formula, space group, case, theory, remark, result
orthorhombic Cd2HgS2Te, #44, -, MGGAC, doubtful, hole mass (harmonic mean over directions) 0.322 m_e
tetragonal LuScCu2O2Se2, #99, -4.5% uniaxial deformation along [110], TASK, -, hole mass (harmonic mean over directions) 0.712 m_e; median energy of the optical transitions 6.632 eV
triclinic Y4N2STeSe, #2, "P-1 site ordering, fraction of unlike pairs = 80%", r2SCAN, doubtful, hole mass (harmonic mean over directions) 0.930 m_e
rhombohedral LiVSe2, #160, "(0001) in-plane biaxial strain of +1.5%, no out-of-plane cell relaxation", M11-L, doubtful: the gap is so narrow that the bands may be inverted, hole mass (harmonic mean over directions) 1.486 m_e
triclinic C6H10N4O, #2, P = 1 GPa, r2SCAN+rVV10, doubtful, hole mass (harmonic mean over directions) 4.359 m_e
monoclinic KCaSbBr2Cl4, #5, -, r2SCAN+rVV10, doubtful, hole mass (harmonic mean over directions) 1.974 m_e
monoclinic CaYAgS3, #11, -, LDA, -, hole mass (harmonic mean over directions) 0.486 m_e
ilmenite-type MgGeO3, #148, -1% uniaxial deformation along [0001], PBEsol, -, "hole mass (harmonic mean over directions) 2.102 m_e; energy relative to the unstrained cell 0.918 meV/atom; uniaxial stress, positive in tension -2.645 GPa"